[AMSET without the carriers' screening of phonons (r2SCAN's bands fitted to HSE06's, with spin-orbit coupling)] LiMgPdSn-type TiFeCoAl, temperature: 300, bands: hse06, carriers: holes, doping: 19: AMSET-predicted Seebeck coefficient α at n_h = 10¹⁹ cm⁻³ and T = 300 K = 322 uV/K, peak thermoelectric power factor (PF) for holes calculated with AMSET at room temperature = 51.9 μW/(cm K²), maximum p-type power factor along the best axis at room temperature from AMSET = 51.9 μW/(cm K²), AMSET peak σS² along the most favorable axis divided by σS² along the least favorable axis at equal p-type doping and 300 K = 1.0, figure of merit zT at room temperature and optimal hole doping, using an assumed value of κ_l = 0.92